Calculations on MnNi5 in P4/mmm with r²SCAN with spin–orbit coupling yield an anisotropy constant K of -0.58 MJ/m³ and an E_MAE of -0.059 meV per magnetic atom.
Calculations on Ge₂Rh₂Sm in I4/mmm with DFT-r2SCAN yield a density of states at the Fermi level of 0.52 per eV per atom.
Calculations on Ru₄SiV₂Zn in P4/nmm ((100) biaxial strain, ε = +4.5%) with DFT-PBEsol yield a density of states within about 0.4 eV of the Fermi energy of 0.415 states/eV per atom, an E_strained − E_unstrained of 60.01 meV atom⁻¹ and an average of the two in-plane principal stresses (tension taken as positive) of 15.32 GPa.
Calculations on the (10-13) surface of LaPt2In in P63/mmc (ending in half a plane of In over LaPt2) with DFT-r2SCAN yield a work function φ of 3.43 eV.
With r²SCAN and HSE06, we obtain for IrO₆RuSr in P312 an ε∞ of 7.05, an ε0 − ε∞ of 8.31, a refractive index n of 2.65, an optical anisotropy Δn of 1.133, a normal-incidence reflectivity from ε∞ of 0.205 and an αe of 19.9 Å³ per formula unit.
With DFT-r2SCAN, we obtain for NiRu₂Sc₄Sn in R3̄m a Re εr at 633 nm wavelength of 1.8 and an imaginary part of the dielectric function at 633 nm of 11.
With DFT-r2SCAN, we obtain for Co₃Ru₃TaTi in P4̄m2 a density of states within about 0.2 eV of the Fermi energy of 1.125 states/eV per atom.
With r²SCAN+rVV10, we obtain for C₆H₄N₂Se in P2₁/c a dNN(C–H) of 1.08 Å, a dNN(C–N) of 1.16 Å, a C–C nearest-neighbor distance of 1.39 Å and a dNN(C–Se) of 1.85 Å.
Calculations on ScCu in Pnma with DFT-r2SCAN yield an EFG Vzz (Sc) of 2.68 ×10²¹ V/m², an asymmetry parameter of the electric field gradient at Sc of 0.63, a modulus of the scandium nuclear quadrupole coupling e²Qq/h of 14.3 MHz, a maximum scandium nuclear quadrupole resonance (NQR) frequency of 2.93 MHz, an EFG Vzz (Cu) of -5.21 ×10²¹ V/m² and an asymmetry parameter of the electric field gradient at Cu of 0.31.
With DFT-PBEsol, we obtain for Br₆CaRbSb in P312 (remark: doubtful: two programs disagree under PBEsol) a directionally averaged hole effective mass (harmonic mean) of 7.817 mₑ.
Calculations on ClCrO in Pmmn with r²SCAN+U+rVV10 yield a Cl a-axis RMS displacement at 298 K of 0.079 Å, a r.m.s. amplitude of vibration of chlorine parallel to the b axis at 298 K of 0.143 Å and a Cl c-axis RMS displacement at 298 K of 0.092 Å.
With DFT-r2SCAN, we obtain for the (010) surface of Cs2NiPt3Ge4 in C222 (no spin) a surface energy of 0.31 J m-2.
Calculations on Fe2CoB2 in Immm with DFT-r2SCAN yield a shear modulus of elasticity of 124 GPa, a Young's modulus of 317 GPa, a ν of 0.28, a ρ of 7.36 g/cm³, a bulk modulus of elasticity of 241 GPa and a universal anisotropy of 0.79.
With DFT-r2SCAN, we obtain for CuNi₂Zn₄ in I4/mmm a mean Bader charge on nickel atoms of -0.32 e, a mean Bader charge on copper atoms of -0.16 e and a mean Bader charge on zinc atoms of 0.20 e.
Calculations on SrAgScSe3 in P21/m with DFT-r2SCAN yield a Sc a-axis RMS displacement at 298 K of 0.099 Å, a r.m.s. amplitude of vibration of scandium parallel to the b axis at 298 K of 0.094 Å, a Sc c-axis RMS displacement at 298 K of 0.100 Å, a Se a-axis RMS displacement at 298 K of 0.106 Å, a r.m.s. amplitude of vibration of selenium parallel to the b axis at 298 K of 0.094 Å and a Se c-axis RMS displacement at 298 K of 0.097 Å.
With Boltzmann equation in the hybrid HSE06, we obtain for CdS₃Zn₂ in Cc a relative coherence contribution to the lattice thermal conductivity at 300 K (BTE, HSE06) of 1.00 %, a max-to-min anisotropy ratio of the phonon thermal conductivity at 300 K from HSE06 BTE calculations of 1.12, a lowest principal lattice thermal conductivity κ_lat at T = 300 K with the HSE06 hybrid functional of 11.3 W/mK, a mean relative phonon linewidth at 300 K (BTE, HSE06) of 1.50 % and a mean phonon thermal conductivity at 300 K from Boltzmann transport with the HSE06 hybrid functional of 11.98 W/mK.
With DFT-HSE06, we obtain for Ba₃LaS₆Y in R3̄c a computed band-gap energy of 3.12 eV.
With DFT-r2SCAN, we obtain for Ba₃CrO₆ in Cmc2₁ a single-axis rms displacement u_rms (Ba, 298 K) of 0.116 Å, a single-axis rms displacement u_rms (Cr, 298 K) of 0.117 Å and a single-axis rms displacement u_rms (O, 298 K) of 0.154 Å.
With DFT-PBEsol, we obtain for ordered Mg₀.₅Cd₀.₅Te₀.₅S₀.₅ in Cm a highest zone-center phonon frequency of the computed cell of 337.4 1/cm and a formation energy referenced to the Cm phases of MgCdS₂ and MgCdTe₂ of 7.656 meV atom⁻¹.
With r²SCAN+rVV10, we obtain for Cs3ZnI5 in Pnma a hole effective mass along the c axis of 1.5 mₑ, a hole effective mass along the a axis of 5.2 mₑ and a mh* (∥ b) of 7.4 mₑ.
With DFT-r2SCAN, we obtain for Li3Al(BO3)2 in P-1 an n-type DOS effective mass of 0.62 mₑ, a conduction-band effective DOS at 300 K of 1.2e+19 cm^-3, an energy separation to the next conduction band of 1.49 eV, a hole effective mass mh* of 9.4 mₑ, an effective hole mass for density of states calculations of 9.2 mₑ and an effective DOS Nv (T = 300 K) of 7e+20 cm^-3.
Calculations on CuK₄O₂STl in P4/mmm with DFT-PBEsol (remark: without LO-TO splitting) yield a maximum zone-center phonon frequency (no LO-TO splitting) of 613 1/cm.
Calculations on FrCr5S8 in C2/m with DFT-r2SCAN yield a T_ord (mean field) of 309 K and a bandwidth of the spin-wave dispersion of 76 meV.
Calculations on Ba2ZrSe4 in P21/m with r²SCAN+rVV10 yield an occupation n_5p per Ba atom of 6.0, a DOS-weighted average of E − E_VBM over occupied Ba 5p states of -12.41 eV, an occupation n_4d per Zr atom of 2.8, an occupation n_4p per Se atom of 5.0 and a DOS-weighted average of E − E_VBM over occupied Se 4p states of -1.47 eV.
Calculations on AgO₄S(1 0 0) surface in I4̄ (11.7-Å-thick slab) with DFT-PBEsol yield a surface energy of 0.12 J m-2.
Calculations on non-crystalline Sn–Hf–O (26.7 at.% Sn, 6.7 at.% Hf and 66.7 at.% O) with r²SCAN+rVV10 (remark: a learned potential made the glass; this method failed its lab check; its conductivities tend to be low) yield a κAF at 300 K of 0.806 W/mK and a Dth at 300 K of 0.327 mm²/s.
With r²SCAN+rVV10 shifted to the HSE06 gap, we obtain for C₇H₄FeN₃O₂S₂ in P1̄ a direct-transition absorption onset at α = 1 × 10⁴ cm⁻¹ of 3.29 eV, a computed absorption onset relative to the band gap of 0.03 eV, a direct-transition absorption onset at α = 10 × 10⁴ cm⁻¹ of 3.30 eV, a coefficient of direct absorption for 589 nm light of 0.00 per μm and an ideal solar conversion efficiency of a 0.5 micron thick PV cell without phonon-assisted absorption of 2.0 %.
With PET-OMat-S+D3(BJ) (machine-learned potential), we obtain for ordered Mg₀.₅Cd₀.₅GeP₂ in I4̄ a frequency of the lowest Γ-point optical mode (negative values denote imaginary frequencies) of 74.91 1/cm.
Calculations on Br₈CsInPb₂ in P1̄ with r²SCAN+rVV10 yield an EFG Vzz (Cs) of -3.68 ×10²¹ V/m², an asymmetry parameter of the electric field gradient at Cs of 0.77, a modulus of the cesium nuclear quadrupole coupling e²Qq/h of 0.305 MHz, a maximum cesium nuclear quadrupole resonance (NQR) frequency of 0.061 MHz, an EFG Vzz (Pb) of -10.3 ×10²¹ V/m² and an asymmetry parameter of the electric field gradient at Pb of 0.62.
With DFT-r2SCAN, we obtain for In8Sb in I4/mmm a mean Bader charge on indium atoms of 0.06 e and a mean Bader charge on antimony atoms of -0.49 e.
Calculations on FeNb₂O₆ in Pbcn with r²SCAN+U yield an occupation n_3d per Fe atom of 6.1, a DOS-weighted average of E − E_VBM over occupied Fe 3d states of -3.53 eV, an occupation n_4d per Nb atom of 2.5, a DOS-weighted average of E − E_VBM over occupied Nb 4d states of -5.50 eV, an occupation n_2p per O atom of 4.9 and a DOS-weighted average of E − E_VBM over occupied O 2p states of -4.33 eV.
With DFT-HSE06, we obtain for Hf8Ti16O47Te in Cm a computed band-gap energy of 2.74 eV.